Sr3Au3Sn [C2/m] / DFT-r2SCAN / average volume per atom: 29 Å³ per atom
M'-YTaO4 [P2/c], F on O's site, site 4g at 0.25 0.08 0.6 / DFT-HSE06 (remark: further charges may be stable) / (0/+) charge transition level above the VBM: 4.83 eV / (0/+) charge transition level below the CBM: 0.84 eV
ZrAuZn11 [C2/m] / DFT-r2SCAN / bulk modulus B_0: 112 GPa
aluminum arsenate [Cmmm] / DFT (LDA) / lowest optical-branch frequency at the BZ center (negative for an imaginary mode): 159.8 cm-1
WNi2Si3 [Pmc21], +0.75% biaxial strain in the (100) plane / optB88-vdW / density of states within about 0.4 eV of the Fermi energy: 0.267 states/eV per atom
RaSrSiS4 [P21/m] / DFT-HSE06 / computed bandgap: 4.2 eV
Ba2InNbO6 [Fm-3m], electrons / HSE06 + SOC / max. power factor/τ (T = 300 K): 27 ×10¹⁰ W/(m K² s) / max. power factor/τ (T = 600 K): 42 ×10¹⁰ W/(m K² s) / max. power factor/τ (T = 900 K): 48 ×10¹⁰ W/(m K² s)
AgNiGaF6 [P-31c] / r2SCAN+U / mean force-constant self-term for Ag: 52 N/m / mean force-constant self-term for Ni: 241 N/m / mean force-constant self-term for Ga: 365 N/m / mean force-constant self-term for F: 130 N/m
delafossite copper indium oxide [R-3m] / r2SCAN + SOC (remark: The undoped crystal's own electrons and holes change the coefficient by 10 μV/K or more up to 10¹⁹ per cm³ at 600 K and up to 10²⁰ at 900 K, and the second set's often at heavier doping and lower temperature too. Those values, of which some even have their sign reversed, hang on the gap, and on giving electrons and holes the same relaxation time. r2SCAN usually makes a gap too narrow. HSE06 gives these bands a gap of 1.68 eV) / intrinsic Seebeck coefficient along the a axis at 600 K: -256 μV/K / intrinsic Seebeck coefficient along the a axis at 900 K: -160 μV/K / c-axis Seebeck coefficient α_c (undoped, T = 600 K): -520 μV/K / c-axis Seebeck coefficient α_c (undoped, T = 900 K): -365 μV/K
YBiTe3 [R3m], 600 K / r2SCAN+rVV10 / frequency below which phonons contribute 50% of κ_L: 29 cm-1 / frequency below which phonons contribute 90% of κ_L: 68 cm-1
Sr2ZnSn3 [P63/mmc] / DFT-r2SCAN / average Bader charge of Sr: 1.39 e / average Bader charge of Zn: -0.23 e / average Bader charge of Sn: -0.85 e
La4Pd12Ge [Im-3m] / DFT-r2SCAN / R(450 nm): 49 % / R(550 nm): 46 % / R(633 nm): 43 % / R(650 nm): 42 %
NH4MnPO4·H2O [Pmn21] / r2SCAN+U+rVV10 / largest spin magnetic moment in an atom-centered sphere: 4.22 Bohr magnetons / average spin splitting within 1 eV below the valence band maximum: 0.004 eV / splitting between spin-up and spin-down bands averaged over the bottom 1 eV of empty states: 0.002 eV / energy of the lowest competing magnetic order relative to the lowest altermagnetic order: 0.0 meV per magnetic atom
ScRh3(110) grown on Cs2PtC2(10-10) / r2SCAN+rVV10 / shortest interatomic distance across the interface: 2.54 Å / interface dipole barrier: 3.15 eV
LaBi3Te6 [R3m] / r2SCAN+rVV10 / static ε_r: 55
TlInP2Se6 [P-1], after r2SCAN+rVV10 structural relaxation / evGW0 / computed E_g^dir: 2.71 eV
GdBiO4 [C2/c], 300 K / DFT-r2SCAN / cutoff frequency for 50% of the phonon heat transport in 100 nm grains: 71 cm-1 / cutoff frequency for 90% of the phonon heat transport in 100 nm grains: 296 cm-1
Ca2MnV2O8·2H2O [P-1] / r2SCAN+U / occupation n_3d per Mn atom: 5.1 / Mn 3d-band center vs. VBM (occupied states): -2.42 eV / occupation n_3d per V atom: 2.9 / V 3d-band center vs. VBM (occupied states): -4.39 eV / occupation n_2p per O atom: 5.0 / O 2p-band center vs. VBM (occupied states): -3.69 eV
Ag2ZrSSe2 [Cmc21] / DFT-PBEsol (remark: doubtful) / conduction-band effective mass: 0.52 m₀
ZrMn6Fe6 [Cm] / DFT-r2SCAN / elastic modulus c44: 67.5 GPa / elastic modulus c55: 100 GPa / elastic modulus c66: 68.6 GPa / elastic modulus c15: -1.5 GPa / elastic modulus c25: -7.4 GPa / elastic modulus c35: -2.5 GPa
CrTiV2O6 [R3] / DFT-r2SCAN / mean Cr spin magnetic moment including the spin polarization it induces: 2.83 Bohr magnetons
Ca2MgAuN [P4/mmm] / DFT-r2SCAN / perceptual lightness L*: 53 / a* coordinate in CIELAB color space: 0.00 / CIELAB b*: -10 / C* (CIELAB color): 10
SiGe(110) grown on Gd3NbO7(100) / r2SCAN+rVV10 / work of separation: 1.52 J/m2 / shortest interatomic distance across the interface: 1.64 Å / interface dipole barrier: 3.32 eV
MoAlSi [P3212] / DFT-r2SCAN / average volume per atom: 14 Å³ per atom
tungsten(VI) oxide [P4/nmm] / r2SCAN + SOC (remark: The undoped crystal's own electrons and holes change the coefficient by 10 μV/K or more up to 10¹⁸ per cm³ at 600 K and up to 10¹⁹ at 900 K, and the second set's often at heavier doping and lower temperature too. Those values, of which some even have their sign reversed, hang on the gap, and on giving electrons and holes the same relaxation time. r2SCAN usually makes a gap too narrow. HSE06 gives these bands a gap of 1.70 eV) / undoped electrical conductivity over relaxation time at 600 K: 0.0039 ×10¹⁸ per Ω m s / undoped electrical conductivity over relaxation time at 900 K: 0.11 ×10¹⁸ per Ω m s
Ca6N3Se [P21/m] / DFT-r2SCAN / electron population outside the atomic regions per formula unit: 0.41
HfMn4B2 [Cmmm] / DFT-r2SCAN / average Bader charge of Hf: 1.75 e / average Bader charge of Mn: 0.13 e / average Bader charge of B: -1.15 e
NiCuZn2 [Cmmm] / DFT-r2SCAN / electric field gradient V_zz at Ni: 1.24 ×10²¹ V/m² / η_Q(Ni): 0.17 / Ni quadrupolar coupling constant C_Q (absolute value): 4.85 MHz / Ni NQR frequency ν_NQR (highest line): 2.44 MHz / electric field gradient V_zz at Cu: -2.35 ×10²¹ V/m² / η_Q(Cu): 0.46
Mg4AgAu [C2/m] / DFT-r2SCAN / average volume per atom: 19 Å³ per atom
V12FeSn3 [Pmmm] / DFT-r2SCAN / formation energy from the elements: -0.1 eV per atom
Sn3Pb5O12 [P1] / mBEEF / computed bandgap: 1.1 eV
Pt2Te3 [R-3m] / optB86b-vdW / magnetic moment: 0.0 μB per atom